Simulation summary

Task: estimate the r²SCAN result for W2Fe3P (P63/mmc).
Answer: energy above hull (E_hull) 71 meV atom⁻¹, cohesive energy (E_coh) 5.66 eV per atom, total density of states (TDOS) at EF 0.40 per eV per atom, Sommerfeld parameter γ from the bare DOS at EF 5.64 mJ/(mol K²), crystallographic density Dx 12.59 g/cm^3 and DFT+SOC formation energy -0.095 eV per atom

Task: estimate the PBEsol+DMFT result for CoAu2CuSn2 (C2/m).
Answer: Sommerfeld parameter γ 17.100 mJ/(mol K²)

Q: What does r2SCAN+rVV10 give for a-SnO2–SiO2–Ga2O3 (73.3 mol% SnO2, 22 mol% SiO2, 4.7 mol% Ga2O3) (remark: a learned potential made the glass)?
A: The S_vib(300 K) is 2.24 k_B per atom and the zero-point energy (ZPE) is 76.4 meV atom⁻¹.

Q: What does r²SCAN give for SrZnOTe (P6_3mc)?
A: The heat capacity at constant volume (50 K) is 33.6 J/(mol K), the heat capacity at constant volume (100 K) is 62.4 J/(mol K), the heat capacity at constant volume (200 K) is 84.0 J/(mol K), the heat capacity at constant volume (298 K) is 91.6 J/(mol K), the heat capacity at constant volume (600 K) is 97.6 J/(mol K) and the heat capacity at constant volume (1000 K) is 98.8 J/(mol K).

Experimentally, CsC8 (phase not stated) has a Sommerfeld coefficient of 5.67 mJ/(mol K²) (low-temperature specific heat). Experimentally, CsC8 (phase not stated) has a plasma energy of 2 eV (single crystal, along c, approximate, effective Drude value, E parallel to c, polarized optical reflectance).
Q: What does r²SCAN give for caesium graphite (CsC8) (P6/mmm)?
A: The superconducting gap Δ is 0.034 meV, the London magnetic penetration depth is 60 nm, the ξ is 2800 nm, the electronic specific heat coefficient γ including electron-phonon enhancement is 6.4 mJ/(K² mol of formula units), the N(EF) for both spins is 0.22 per eV per atom and the ωp is 3.9 eV.

Task: estimate the r²SCAN result for BaCaMg2Au4 (R-3m).
Answer: energy above hull (E_hull) 31 meV atom⁻¹, cohesive energy (E_coh) 3.35 eV per atom, total density of states (TDOS) at EF 0.45 per eV per atom, Sommerfeld parameter γ from the bare DOS at EF 8.48 mJ/(mol K²), crystallographic density Dx 8.55 g/cm^3 and DFT+SOC formation energy -0.703 eV per atom

Q: What does r²SCAN give for YZr5O12 (P1)?
A: The phonon entropy Sph(50 K) is 16 J/(mol K), the phonon entropy Sph(100 K) is 72 J/(mol K), the phonon entropy Sph(200 K) is 209 J/(mol K), the phonon entropy Sph(298 K) is 333 J/(mol K), the phonon entropy Sph(600 K) is 603 J/(mol K) and the phonon entropy Sph(1000 K) is 823 J/(mol K).

Q: What does r²SCAN give for MgGa2TeO6 (C2/c)?
A: The phonon entropy Sph(50 K) is 11 J/(mol K), the phonon entropy Sph(100 K) is 44 J/(mol K), the phonon entropy Sph(200 K) is 121 J/(mol K), the phonon entropy Sph(298 K) is 188 J/(mol K), the phonon entropy Sph(600 K) is 336 J/(mol K) and the phonon entropy Sph(1000 K) is 457 J/(mol K).

Task: estimate the PBEsol+DMFT result for Ti4CuTe8 (F-43m).
Answer: Sommerfeld parameter γ 26.38 mJ/(mol K²)

Q: What does r²SCAN give for SrAuSi2 (P2_1/m)?
A: The energy above hull (E_hull) is 87 meV atom⁻¹, the cohesive energy (E_coh) is 4.12 eV per atom, the total density of states (TDOS) at EF is 0.23 per eV per atom, the Sommerfeld parameter γ from the bare DOS at EF is 2.16 mJ/(mol K²), the crystallographic density Dx is 6.73 g/cm^3 and the DFT+SOC formation energy is -0.496 eV per atom.

Task: estimate the r²SCAN result for Ba2Pt2In3Sn (Cm).
Answer: energy above hull (E_hull) 14 meV atom⁻¹, cohesive energy (E_coh) 4.02 eV per atom, total density of states (TDOS) at EF 0.51 per eV per atom, Sommerfeld parameter γ from the bare DOS at EF 9.60 mJ/(mol K²), crystallographic density Dx 8.57 g/cm^3 and DFT+SOC formation energy -0.771 eV per atom

Task: estimate the r²SCAN result for pentacopper silicide (Cu5Si) (Cmmm).
Answer: phonon entropy Sph(50 K) 13.2 J/(mol K), phonon entropy Sph(100 K) 55.2 J/(mol K), phonon entropy Sph(200 K) 132.6 J/(mol K), phonon entropy Sph(298 K) 186.6 J/(mol K), phonon entropy Sph(600 K) 287.4 J/(mol K) and phonon entropy Sph(1000 K) 363.0 J/(mol K)